{"formula": "GaP", "sg": "F-43m, #216", "case": "Pt diffusing interstitially, zinc-blende, neutral charge state", "xc": "hybrid DFT (HSE06)", "3D migration barrier [eV]": 0.76}
{"formula": "Y2ZnO4", "sg": "C2/m, #12", "case": "(100) surface plane, O-terminated, with O and Y beneath, from the bulk band edges", "xc": "DFT (r2SCAN)", "surface electron affinity [eV]": 2.9}